We ran HSEsol on green phase BaSm2CuO5 and found that its volume of the unit cell (36 atoms) is 503.6 Å³. When Cd4Zn4S6TeSe (Fmm2) is calculated with Stillinger-Weber (force field), the unit cell volume is 1510 Å³ and the number of formula units Z is 4.